| crystal | space group | theory | cell volume V [Å³] | number of formula units Z |
|---|---|---|---|---|
| InLa$_2$N$_5$Sc$_2$ | #12 | DFT (LDA) | 277.3 | 2 |